Calculated properties

GFN1-xTB (tight binding) gives InGa2AlP4 (space group I-4) a volume of the unit cell of 365.3 Å³, a number of formula units Z of 2 and a volume per atom of 22.83 Å³.

PBE predicts that CsRbH2 (space group R-3m) has a volume of the unit cell (hexagonal axes) of 365.1 Å³ and a number of formula units Z of 3.

r2SCAN predicts that IrBiS (space group Pca21) has a volume of the unit cell of 237.5 Å³, a number of formula units Z of 4 and a volume per atom of 19.79 Å³.

PBEsol gives CuPtAsI (space group P3m1) a volume of the unit cell of 81.53 Å³, a number of atoms in the cell of 4 and a volume per atom of 20.38 Å³.

r2SCAN gives CsTiF3 (space group Cmcm) a volume of the unit cell (Z = 4) of 369.4 Å³ and a volume per atom of 18.47 Å³.

HSE06 gives NaAu2AlF6 (space group R-3) a volume of the unit cell (hexagonal axes) of 398.6 Å³, a number of formula units Z of 3 and a volume per atom of 13.29 Å³.

r²SCAN+rVV10 gives Al3Ga4N4P3 (space group Imm2) a volume of the unit cell of 406.9 Å³ and a number of atoms in the cell of 28.

vdW-DF2 predicts that Na2CdSnS4 (space group C2) has a volume of the unit cell of 458.9 Å³ and a number of atoms in the cell of 16.

r2SCAN predicts that AlIn3Ga4As6Sb2 (space group Pm) has a volume of the unit cell of 422.7 Å³ and a number of atoms in the cell of 16.

r²SCAN+U predicts that Ac3Zn2MnO9 (space group P-3m1) has a volume of the unit cell of 185.1 Å³ and a number of atoms in the cell of 15.

PBE predicts that CuFeSn2O6 (space group R3) has a volume of the unit cell (hexagonal axes, Z = 3) of 359.5 Å³.

r²SCAN+U predicts that FeSO5 (space group P-1) has a volume of the unit cell (14 atoms) of 249.3 Å³ and a volume per atom of 17.81 Å³.